Calculated properties

| formula | space group | method | states at the Fermi level [per eV per atom] |
|---|---|---|---|
| La4Fe3IrSi4 | P-4m2 | r2SCAN meta-GGA | 0.67 |